Computed values

Calculations on strontium scandium indium telluride (SrSc₇In₈Te₁₆) in C2/m with r2SCAN yield a conventional cell volume (Z = 2) of 2003 Å³.
Calculations on PbDyCuS3 in Pnma with r2SCAN yield a conventional cell volume (Z = 4) of 521.0 Å³.